NpCuBa2S5 (Cmc2_1, No. 36) was studied in r2SCAN+rVV10, where its splitting between the top valence band and the next same-spin band equals 0.00 eV.

Fe on Ga's site in InGa7As8 (F-43m) (site 24g at 0.0 0.25 0.25, in the growth that favours it most) was studied in r2SCAN with HSE06 band edges, where its energy of formation for net charge +1 with the electron chemical potential at the VBM equals 1.30 eV, its energy of formation for net charge 0 with the electron chemical potential at the VBM equals 0.85 eV, its energy of formation for net charge -1 with the electron chemical potential at the VBM equals 1.46 eV and its energy of formation for net charge -2 with the electron chemical potential at the VBM equals 2.99 eV.

alpha-B (R-3m) was studied in DFT-r2SCAN, where its hole Fröhlich coupling constant equals 0.012 and its Fröhlich α for electrons equals 0.018.

Within r2SCAN+rVV10 with HSE06 band edges, a R-3m PtTe(0001) contact to I4/mcm SrS2(112) (remark: this method failed a lab check: a barrier's change between two metals on one substrate) is found to have an electron injection barrier of 2.05 eV and a hole injection barrier of 0.327 eV.

Within DFT-r2SCAN, Zn3IrSc4 (P4/mmm, No. 123) is found to have a R at λ = 450 nm of 44 %, a R at λ = 550 nm of 46 %, a R at λ = 633 nm of 52 % and a R at λ = 650 nm of 53 %.

Sn3GeSi (R3m) (+5.4% shear strain between [1-100] and [0001]) was studied in GFN1-xTB (tight binding), where its lowest zone-centre optic mode frequency (negative when imaginary) equals 17.58 cm⁻¹.

La5NS4(110) surface (I4/mmm, No. 139) (film thickness 8.6 Å) was studied in DFT-r2SCAN, where its surface energy σ equals 0.53 J m⁻².

Within DFT-r2SCAN, HfBaN2 (P4/nmm, No. 129) is found to have an electron occupation of the 5p subshell per barium atom of 5.9, a barycentre of the filled part of the Ba 5p band referenced to the valence band edge E_v of -12.23 eV, an electron occupation of the 5d subshell per hafnium atom of 2.2, a barycentre of the filled part of the Hf 5d band referenced to the valence band edge E_v of -2.78 eV, an electron occupation of the 2p subshell per nitrogen atom of 4.4 and a barycentre of the filled part of the N 2p band referenced to the valence band edge E_v of -1.88 eV.

Pm on the Bi site (Pm_Bi) in pucherite (bismuth orthovanadate) (defect formation energy minimized over growth conditions) was studied in r2SCAN with HSE06 band edges, where its formation energy ΔE_f with the Fermi level at the center of the bandgap equals 0.25 eV.

Cd2LiRb3F9 (P-3m1, No. 164) was studied in DFT-r2SCAN, where its density of states at the Fermi level equals 0.19 per eV per atom.

Within DFT-r2SCAN, La2YPt3Ge4 (P-4m2) is found to have a formation enthalpy of -1.03 eV atom⁻¹.

Within PET-OMat-S (machine-learned potential), hexagonal magnesium boronitride (-1.5% uniaxial strain parallel to [1-100]) is found to have an energy relative to the unstrained structure of 0.920 meV per atom and a uniaxial stress σ (positive in tension) of -1.496 GPa.